DFT results

| Crystal | Space group | System | Method | Remark | Result |
|---|---|---|---|---|---|
| monoclinic AlTaO₄ (aluminum tantalate) | C2/m | W-for-Ta substitution (WTa) | HSE06 | - | (+/0) CTL above the VBM 3.78 eV; (+/0) CTL below the CBM 1.96 eV; (0/-) CTL above the VBM 5.43 eV |
| HoAl3(BO3)4 | R32 | Mg on Ho's site | r2SCAN with HSE06 band edges | further charges may be stable; 4f levels left out | (0/-) CTL above the VBM 1.39 eV; (0/-) CTL below the CBM 6.14 eV |
| MgB9N | R-3m | S on N's site | r2SCAN with HSE06 band edges | further charges may be stable | (+/0) CTL above the VBM 2.34 eV; (+/0) CTL below the CBM 0.03 eV |
| tetragonal BeZnSn₂As₄ | I4̄ | Zn vacancy (VZn) | r2SCAN with HSE06 band edges | further charges may be stable | (2+/+) CTL above the VBM 0.02 eV; (2+/+) CTL below the CBM 1.13 eV; (+/0) CTL above the VBM 0.27 eV; (+/0) CTL below the CBM 0.88 eV; (0/2-) CTL above the VBM 0.29 eV; (0/2-) CTL below the CBM 0.86 eV |
| YSnF7 | P21/c | Sb on Sn's site | HSE06 | - | (+/-) CTL above the VBM 5.23 eV; (+/-) CTL below the CBM 2.44 eV |
| β-NaFeO2-type cadmium germanium nitride | - | N vacancy (VN), on the 4a site, fractional coordinates 0.11, 0.16, 0.42 | DD-RSH-CAM | - | (3+/+) CTL above the VBM 1.04 eV; (3+/+) CTL below the CBM 1.49 eV; (+/0) CTL above the VBM 2.51 eV; (+/0) CTL below the CBM 0.02 eV |
| ordered Hf₀.₅Zr₀.₅O₂ | Pc | Ta-for-Hf substitution paired with an interstitial H atom (Ta_Hf–Hᵢ), modeled as an ordered alloy | PBE0 | some electrons of Ta_Hf–H_i(-3) may be the host's own; some electrons of Ta_Hf–H_i(-5) may be the host's own; Ta_Hf–H_i(-5) may not be converged | (3-/5-) CTL above the VBM 5.82 eV |
| tetragonal Sr₂GaTaO₆ (strontium gallium tantalate) | I4/m | Sr vacancy (VSr) | r2SCAN with HSE06 band edges | further charges may be stable | (2+/-) CTL above the VBM 0.45 eV; (2+/-) CTL below the CBM 5.21 eV; (-/2-) CTL above the VBM 0.80 eV; (-/2-) CTL below the CBM 4.86 eV |
| cubic MgO (magnesium oxide) | Fm3̄m | In-for-Mg substitution (InMg) | DD-RSH-CAM | further charges may be stable | (+/-) CTL above the VBM 7.38 eV; (+/-) CTL below the CBM 1.18 eV |
| BaZrO3 | R-3c | N on O's site | r2SCAN with HSE06 band edges | further charges may be stable | (0/-) CTL above the VBM 1.93 eV; (0/-) CTL below the CBM 2.77 eV |
| monoclinic HfO2 | P21/c | S on O's site next to interstitial F | HSE06 | S_O–F_i can rearrange into a lower defect | (2+/+) CTL above the VBM 1.76 eV; (2+/+) CTL below the CBM 3.92 eV; (+/-) CTL above the VBM 2.74 eV; (+/-) CTL below the CBM 2.95 eV |
| Dy3AgGeS7 | P63 | Al on Ge's site | r2SCAN with HSE06 band edges | 4f levels left out | (0/-) CTL above the VBM 0.04 eV; (0/-) CTL below the CBM 2.88 eV |
| monoclinic V₂O₃(SeO₄)₂ | C2/c | S-for-O substitution (S_O), 8f (0.1, 0.11, 0.62) | r2SCAN with HSE06 band edges | further charges may be stable | (4+/2+) CTL above the VBM 1.30 eV; (4+/2+) CTL below the CBM 2.43 eV; (2+/0) CTL above the VBM 1.94 eV; (2+/0) CTL below the CBM 1.80 eV |
| orthorhombic Ta₃N₅ (tantalum(V) nitride) | Cmcm | H-for-N substitution (HN), 8f (0, 0.05, 0.12) | HSE06 | further charges may be stable | (2+/+) CTL above the VBM 2.22 eV; (2+/+) CTL below the CBM 0.01 eV; (+/0) CTL above the VBM 2.24 eV; (+/0) CTL below the CBM 0.00 eV |
| GaNbO4 | C2/m | Fe on Nb's site | HSE06 | - | (-/2-) CTL above the VBM 1.95 eV; (-/2-) CTL below the CBM 3.18 eV |
| rhombohedral CaSi(BO₃)₂ | R3̄ | La-for-Ca substitution (LaCa) | r2SCAN with HSE06 band edges | - | (+/0) CTL above the VBM 6.52 eV; (+/0) CTL below the CBM 1.33 eV; (0/-) CTL above the VBM 6.75 eV; (0/-) CTL below the CBM 1.10 eV; (-/2-) CTL above the VBM 7.21 eV; (-/2-) CTL below the CBM 0.64 eV |
| CaGeO3 | I41/a | interstitial O | HSE06 | - | (2+/+) CTL above the VBM 0.23 eV; (2+/+) CTL below the CBM 4.34 eV; (+/0) CTL above the VBM 1.18 eV; (+/0) CTL below the CBM 3.40 eV; (0/2-) CTL above the VBM 3.17 eV; (0/2-) CTL below the CBM 1.40 eV |
| rhombohedral CaBi₂HfO₆ | R3 | Sn-for-Bi substitution (SnBi), on the 3a site, fractional coordinates 0, 0, 0.71 | r2SCAN with HSE06 band edges | - | (+/-) CTL above the VBM 2.28 eV; (+/-) CTL below the CBM 2.00 eV |
| orthorhombic GeP₂ (germanium diphosphide) | Pbam | O-for-P substitution (OP), 4h position, fractional coordinates 0.05, 0.9, 0.5 | r2SCAN+rVV10 with HSE06 band edges | further charges may be stable | (+/-) CTL above the VBM 0.89 eV; (+/-) CTL below the CBM 0.75 eV |
| La4Si2O7Se3 | I41/amd | Zr on La's site, site 16h at 0 0.01 0.33 | HSE06 | - | (2+/+) CTL above the VBM 0.04 eV; (2+/+) CTL below the CBM 3.29 eV; (+/0) CTL above the VBM 2.21 eV; (+/0) CTL below the CBM 1.12 eV; (0/-) CTL above the VBM 2.66 eV; (0/-) CTL below the CBM 0.67 eV |
| Li3DySb2 | P-3m1 | Mg on Dy's site | HSE06 | 4f levels left out | (0/-) CTL above the VBM 0.00 eV; (0/-) CTL below the CBM 0.12 eV |
| defect chalcopyrite zinc gallium telluride | I4̄ | Si-for-Ga substitution (SiGa), site multiplicity 2, Wyckoff letter b, coordinates 0, 0, 0.5 | HSE06 | - | (+/0) CTL above the VBM 1.53 eV; (+/0) CTL below the CBM 0.27 eV; (0/-) CTL above the VBM 1.64 eV; (0/-) CTL below the CBM 0.16 eV |
| Mg3WN4 | Pmn21 | O on N's site, site 2a at 0 0.14 0.6 | r2SCAN with HSE06 band edges | - | (+/0) CTL above the VBM 3.77 eV; (+/0) CTL below the CBM 1.05 eV; (0/-) CTL above the VBM 3.85 eV; (0/-) CTL below the CBM 0.98 eV |
| CdGaAsS | R3m | F on S's site | HSE06 | - | (+/0) CTL above the VBM 1.39 eV; (+/0) CTL below the CBM 0.00 eV |